| formula | space group | method | remark | result |
|---|---|---|---|---|
| Ti2MoC2 | Cm, monoclinic | SevenNet-l3i5 (machine-learned potential) | - | cell volume (Z = 2) 119.7 Å³ |
| SrZr2VN5 | Cmc21, orthorhombic | r2SCAN | - | conventional cell volume 492.5 Å³; number of formula units Z 4 |
| NiPtTe10 | C2/m | SevenNet-l3i5 (machine-learned potential) | - | cell volume (24 atoms) 713.3 Å³; volume per atom 29.72 Å³ |
| GeSi3O8 | C2/m | PBE | - | volume of the unit cell 203.6 Å³; number of formula units Z 2 |
| beta-K2SO4-type Tl2SeO4 | - | PBE | it relaxed far from the starting structure | cell volume (Z = 4) 600.9 Å³; volume per atom 21.46 Å³ |
| LiCo2IO6 | R3, rhombohedral | SevenNet-0 (machine-learned potential) | doubtful: it relaxed to a cell whose proportions differ from the given one's by over 8% | unit cell volume (hexagonal axes) 331.2 Å³; number of atoms in the cell 30 |
| LaSc2LuO6 | P3m1, trigonal | MACE-MPA-0 (machine-learned potential) | - | unit cell volume 130.3 Å³; number of atoms in the cell 10 |
| Be3Ga8GeSi2B2As16 | P-4, tetragonal | r2SCAN | - | unit cell volume (Z = 1) 643.8 Å³ |
| AuSn8Sb | C222, orthorhombic | r2SCAN | - | volume of the conventional unit cell (Z = 2) 551.6 Å³ |
| ZrPt2Zn | Fm-3m, cubic | PBEsol | - | conventional cell volume 260.0 Å³; number of formula units Z 4 |
| MgTiNi2 | Fm-3m, cubic | LDA | - | volume of the unit cell 202.7 Å³; number of formula units Z 4 |
| LiSc2Al3 | R-3m, rhombohedral | r2SCAN | - | cell volume (hexagonal axes) 324.0 Å³; number of atoms in the cell 18; volume per atom 18.00 Å³ |